First-principles data

Crystal, Symmetry, Theory, Result
LaAgIn3, C2/m, r2SCAN, mean Bader atomic volume of lanthanum 24.8 Å^3; mean Bader atomic volume of silver 23.7 Å^3; mean Bader atomic volume of indium 26.6 Å^3
monoclinic ordered Rb0.5Na0.5TlCl2, #10, r²SCAN+rVV10, mean Bader atomic volume of rubidium 26.2 Å^3; mean Bader atomic volume of sodium 10.4 Å^3; mean Bader atomic volume of thallium 32.5 Å^3; mean Bader atomic volume of chlorine 35.4 Å^3
rhombohedral Ca1 Ga4 Ni1 Rh2, #166, r2SCAN, mean Bader atomic volume of calcium 14.8 Å^3; mean Bader atomic volume of nickel 11.8 Å^3; mean Bader atomic volume of rhodium 20.5 Å^3; mean Bader atomic volume of gallium 16.2 Å^3
tetragonal Sc5 Zn3, #123, r2SCAN, mean Bader atomic volume of scandium 15.3 Å^3; mean Bader atomic volume of zinc 26.8 Å^3
tetragonal Nb1 Ru2 Sn1, #139, r2SCAN, mean Bader atomic volume of ruthenium 17.6 Å^3; mean Bader atomic volume of niobium 13.1 Å^3; mean Bader atomic volume of tin 15.9 Å^3
orthorhombic Ca6 Pd1 Pt2, #71, r2SCAN, mean Bader atomic volume of calcium 16.8 Å^3; mean Bader atomic volume of palladium 50.0 Å^3; mean Bader atomic volume of platinum 51.5 Å^3
Na2CePuS4, P2/m, r2SCAN, mean Bader atomic volume of sodium 9.6 Å^3; mean Bader atomic volume of cerium 20.2 Å^3; mean Bader atomic volume of plutonium 20.7 Å^3; mean Bader atomic volume of sulfur 33.7 Å^3
tetragonal I1 O1 Sm1, #129, r²SCAN+rVV10, mean Bader atomic volume of samarium 16.8 Å^3; mean Bader atomic volume of oxygen 12.8 Å^3; mean Bader atomic volume of iodine 44.2 Å^3